Calculated properties

Formula, Space group, Case, Functional, Remark, Result
In₄N₃As, "P3m1, trigonal", -2.4% uniaxial deformation along [0001], PET-OMat-S (machine-learned potential), without LO-TO splitting, highest Γ-point phonon frequency 515 cm^-1
LaRhCu, "P6̄m2, hexagonal", -, r²SCAN, -, imaginary part of the interband dielectric function at 3 eV 16; imaginary part of the interband dielectric function at 5 eV 6.4
Sr₃As₂P, "P6̄2m, hexagonal", -, HISS+SOC, -, calculated VBM–CBM gap 0.95 eV
CoNi₂Cu, "P4/mmm, tetragonal", lattice parameters set to CoPt₂Cu values, HSE06, "doubtful: the run may have ended in a false, metastable or unconverged electronic or spin state", wavenumber of the lowest-lying optical phonon at the Brillouin zone centre (negative if imaginary) -296.5 cm^-1
LiNpCl₅, "C2/c, monoclinic", -, r²SCAN+rVV10 shifted to the HSE06 gap, -, long-wavelength refractive index 1.74; high-frequency dielectric constant 3.02; real part of the complex refractive index at 589 nm 1.78; optical anisotropy Δn in the long-wavelength limit 0.047; birefringence at 589 nm 0.048; ν_d 27
SrHOI, Pnma, "(010) surface, 4.2 Å film", r²SCAN+D3(BJ), -, conduction band minimum below the vacuum level 1.65 eV
TiCu₃, "P4/mmm, tetragonal", -, PET-OMAD-S (machine-learned potential), without LO-TO splitting, highest Γ-point phonon frequency 251 cm^-1
Al₁₁O₁₅N, "P1, triclinic", "Mg dopant on an Al site, Wyckoff position 1a at (0.53, 0.0, 0.48), chemical potentials most favourable to the defect", r²SCAN with HSE06 band edges, -, energy of formation for net charge 0 with the electron chemical potential at the VBM 2.48 eV; energy of formation for net charge -1 with the electron chemical potential at the VBM 4.30 eV
Ba5Bi3O, I4/mcm, -, HSE06, without spin-orbit coupling, "minimum vertical separation between the two lowest conduction bands near the CBM (HSE06, up to 5 eV) 0.01 eV"
Ag₄ZnGa₅, "C2/m, monoclinic", -, r²SCAN, -, reflectance (λ = 450 nm) 68 %; reflectance (λ = 550 nm) 77 %; reflectance (λ = 633 nm) 79 %; reflectance (λ = 650 nm) 79 %
Pd9GaSn2, I4mm, -, r²SCAN, -, mean atomic volume 15.6 A^3/atom
CoPdSn₄, "R3̄m, rhombohedral", -, r²SCAN, -, bandwidth of hyperbolic dispersion 0.00 eV; average imaginary part of the interband relative permittivity (800–2500 nm) 24
GaUBr6, C2/m, -, r²SCAN+rVV10, -, mean Bader basin volume V_Bader of Ga 21.4 Å³; mean Bader basin volume V_Bader of U 18.8 Å³; mean Bader basin volume V_Bader of Br 38.3 Å³
Ni₈Cd, "I4/mmm, tetragonal", -, HSE06, -, heat of formation -0.02 eV atom⁻¹
Rh₆IrCu, "P4/mmm, tetragonal", -, r²SCAN, -, mean atomic volume 13.6 A^3/atom
BaRh2Si2, I4/mmm, -, r²SCAN, -, mean atomic volume 20.6 A^3/atom
CsLiCl₂, "C2/c, monoclinic", -, r²SCAN+rVV10, -, second-order elastic constant C46 1.9 GPa
Cd₂Zn₃S₄Te, "R3m, rhombohedral", -, M08-SO, -, calculated VBM–CBM gap 2.09 eV
Ru3CuAl6, Amm2, "neutral Al-on-Ru antisite (next to 9 Al, 4 Cu and 1 Ru), 30-atom cell", r²SCAN, -, average outward displacement of the defect's nearest neighbors 0.045 Å; maximum host-atom displacement 0.253 Å
NpAlGa, "P6/mmm, hexagonal", "+3.6% (0001) biaxial strain, out-of-plane dimension fixed", PBEsol+SOC, -, average DOS within approximately ±0.4 eV of the Fermi level 1.350 states/eV per atom; largest single-site spin moment (m_max) 3.397 μB; maximum magnitude of the site-projected orbital moment 2.644 μB
P4/nmm PbClF(001) on Fm-3m SrF2(111), -, -, r²SCAN+rVV10, -, work of separation 0.266 J m-2; d_min (film–substrate) 2.60 Å; interfacial dipole 0.686 eV
Pd₂₅Ge₉, "P3̄, trigonal", -, r²SCAN, -, mean E_vac for a set of vacancies 0.13 eV
AgGeSiP₃, "Cm, monoclinic", electrons, r²SCAN + spin-orbit coupling, "The undoped crystal's own electrons and holes change the coefficient by 10 μV/K or more up to 10²⁰ per cm³ at 300 K, up to 10²⁰ at 600 K and up to 10²⁰ at 900 K, and the second set's often at heavier doping and lower temperature too. Those values hang on the overlap, and on giving electrons and holes the same relaxation time. r2SCAN can close a real gap. HSE06 gives these bands a gap of 0.31 eV", maximum power factor per unit relaxation time (PF/τ) for Seebeck magnitudes ≥ 100 μV/K at 600 K 48 ×10¹⁰ W/(m K² s)
GaN, -, "In migration by the interstitial mechanism, wurtzite, charge +3", RPA+ on r²SCAN's orbitals, "In r2SCAN a form with the displaced host atom further from the guest, or the host further rearranged, lies up to 0.3 eV below the lowest compact form; this method missed its lab check", activation energy for migration in the (0 0 1) plane 1.11 eV